Ca on the Ba site (CaBa) in Ba₂CaTeO₆ (Fm3̄m, no. 225) was studied in r2SCAN with HSE06 band edges, where its 0–0 transition energy for hole capture starting from charge state -2 equals 4.33 eV, its reorganization energy for hole capture by the q = -2 defect equals 1.21 eV, its average phonon energy for hole capture in charge state -2 equals 68 meV, its Huang–Rhys factor (lower bound) for hole capture in the -2 charge state equals 17.9 and its PL band maximum ħω_max for radiative capture of a VBM hole in charge state -2 equals 3.11 eV.

Within r²SCAN, NaLiRuO₃ (C2/m, no. 12) is found to have a dNN(Ru–O) of 1.96 Å, a dNN(Li–O) of 2.06 Å and a dNN(Na–O) of 2.31 Å.